Calculated properties

Ta2GaC(0001) (P63/mmc) grown on ZrS2(0001) (P-3m1); r²SCAN+rVV10; shortest interfacial contact distance 2.38 Å; interface dipole barrier -0.45 eV
Cs2AgFe3F12 (space group P-1, #2); r²SCAN+U; 300 K effective density of valence-band states N_V 1.4e+21 cm^-3; splitting between the top valence band and the next same-spin band 0.02 eV; energy distance to the opposite-spin VBM 0.00 eV
Zr2MnFe (space group P4/mmm, #123); DFT (r2SCAN); net magnetic moment μ 0.87 μB per atom
NbRu6Ga5 (space group Cmmm, #65); DFT (r2SCAN); Fermi-level DOS projected onto Nb 4d orbitals (per eV per Nb atom) 0.21; Fermi-level DOS projected onto Ru 4d orbitals (per eV per Ru atom) 1.12; Fermi-level DOS projected onto Ga 4s orbitals (per eV per Ga atom) 0.016; Fermi-level DOS projected onto Ga 4p orbitals (per eV per Ga atom) 0.12
C6H12O2N2 (space group P-1, #2); r²SCAN+rVV10; occupation n_2p per C atom 2.7; DOS-weighted average of E − E_VBM over occupied C 2p states -4.36 eV; occupation n_1s per H atom 0.7; DOS-weighted average of E − E_VBM over occupied H 1s states -5.10 eV; occupation n_2p per O atom 4.7; DOS-weighted average of E − E_VBM over occupied O 2p states -2.46 eV
NiHfF6 (space group R-3); r²SCAN+U; electric field gradient (EFG) V_zz at nickel nuclei -0.061 ×10²¹ V/m²; electric field gradient asymmetry η at the nickel nucleus 0.02; magnitude of the Ni quadrupole coupling constant 0.238 MHz; Ni NQR frequency ν_NQR (highest line) 0.119 MHz; electric field gradient (EFG) V_zz at hafnium nuclei -1.57 ×10²¹ V/m²; electric field gradient asymmetry η at the hafnium nucleus 0.01
SrY2Te4 (space group P2/m, #10); r²SCAN and r²SCAN+rVV10; optical permittivity ε_opt 6.78; ε_ionic 6.67; index of refraction 2.60; birefringence 0.329; optical reflectivity at photon energies below E_g 0.198; electronic polarizability 40.0 Å³ per formula unit
Y4AgGa (space group P4/mmm, #123); MACE-MPA-0 (machine-learned potential) (remark: without LO-TO splitting); highest-frequency Γ mode without LO–TO splitting 139 cm^-1
Bi2O2Te (space group I4/mmm), Mg substituting for Bi, 1 in 10; hybrid DFT (HSE06) (remark: doubtful: the cell isn't fully relaxed); computed largest E_g near the Fermi energy 0.330 eV; computed E_LUMO − E_HOMO 0.000 eV
GeTaSi2C3Sn (space group Cm); r²SCAN+SOC; formation energy from the elements 0.34 eV per atom
ZnSiF6 (space group R-3, #148); DFT (r2SCAN); hole effective mass in the ab plane 4.6 m_e; m_h* along c 5.5 m_e
Mg2Rh3Ge2(10-11) slab (space group R-3m, #166), film thickness 7.2 Å; r²SCAN+SOC (remark: doubtful); density of states within about 0.2 eV of the Fermi energy 0.582 states/eV per atom
AlPd3 (space group Pm-3m); hybrid DFT (HSE06); lowest optical phonon frequency at Γ (imaginary shown as negative) 119.1 cm^-1
LiSr2PtO6 (space group P21/c); DFT (r2SCAN); net magnetic moment μ 0.00 μB per atom
YPt8P2(111) slab (space group C2/m, #12); DFT (r2SCAN); specific surface energy 1.51 J/m2
TiRh4Zn2Ge (space group P4/mmm, #123); DFT (r2SCAN) (remark: metallic, and in good metals electrons carry most of the heat); electronic thermal conductivity from the Wiedemann–Franz law at room temperature 60 W/(m·K); bulk/shear modulus ratio 2.77; P-wave velocity V_P 5.59 km s⁻¹; transverse speed of sound 2.76 km s⁻¹; mean acoustic wave velocity 3.10 km s⁻¹; Debye temperature θ_D 387 K; minimal lattice thermal conductivity (k_min) 1.1 W/(m·K)
Pd3Au2AgSn6 (space group C2/m); MS-B86bl; density of states within about 0.4 eV of the Fermi energy 0.345 states/eV per atom
Fe6Zn2Al (space group C2/m, #12); DFT (r2SCAN); electric field gradient (EFG) V_zz at zinc nuclei -1.86 ×10²¹ V/m²; electric field gradient asymmetry η at the zinc nucleus 0.50; magnitude of the Zn quadrupole coupling constant 5.48 MHz; Zn NQR frequency ν_NQR (highest line) 1.57 MHz; electric field gradient (EFG) V_zz at aluminum nuclei -1.53 ×10²¹ V/m²; electric field gradient asymmetry η at the aluminum nucleus 0.03
SrPbSn2Se4 (space group P2/m, #10); r²SCAN+rVV10 shifted to the HSE06 gap; computed E_onset − E_g 0.27 eV; direct-transition absorption onset at α = 10 × 10⁴ cm⁻¹ 1.63 eV; direct-transition absorption coefficient α(589 nm) 29 per μm; η_max of an ideal 0.5 μm thick solar cell (direct transitions only) 14.6 %
ScCuPb (space group P-62m, #189), +0.8% (10-10) biaxial strain; DFT (r2SCAN); computed E_gap 0.00 eV
HfTiMo14 (space group Cmmm); DFT (r2SCAN); electric field gradient (EFG) V_zz at titanium nuclei 0.38 ×10²¹ V/m²; electric field gradient asymmetry η at the titanium nucleus 0.20; magnitude of the Ti quadrupole coupling constant 2.27 MHz; Ti NQR frequency ν_NQR (highest line) 0.484 MHz
Sb2AsS2 (space group C2/m, #12), neutral V_As, As-rich conditions; r²SCAN+rVV10; defect formation energy without geometry optimisation 2.35 eV
Sn3Ge5Te8 (space group Cm); PET-MAD-S 1.6 (machine-learned potential); Hill-averaged shear modulus G_H 19.38 GPa; Hill-averaged Young's modulus 47.05 GPa; VRH Poisson's ratio 0.214; polycrystalline P-wave velocity 2.967 km s⁻¹; v_t (polycrystal) 1.790 km s⁻¹; Debye temperature (elastic) 189.9 K
F-43m CdSe(100) on I-42m Cu2ZnSiTe4(001); r²SCAN+rVV10 with HSE06 band edges; E_v(CdSe) - E_v(Cu2ZnSiTe4) -0.54 eV; E_c(CdSe) - E_c(Cu2ZnSiTe4) -0.02 eV